Simulation summary

r2SCAN+SOC gives the Y-Pt-Pd-Sn compound Y₂Pt₃PdSn₂ (P3m1) (on the lattice of Y2Pt3PdGa2) a density of states within about 0.2 eV of the Fermi level of 0.386 states/eV per atom.

r2SCAN+rVV10 predicts that hexagonal WB₂(0001) grown on cubic ZnGa₂O₄(111) (remark: this method failed a lab check: work of separation) has a work of separation of 3.13 J/m².